Computed values

Q: What does r2SCAN+rVV10 with HSE06 band edges give for Nb3Pt(110) (Pm-3n)/ZrS3(001) (P2_1/m) (remark: this method failed a lab check: a barrier's change between two metals on one substrate)?
A: The electron injection barrier is 0.0310 eV and the hole injection barrier is 1.94 eV.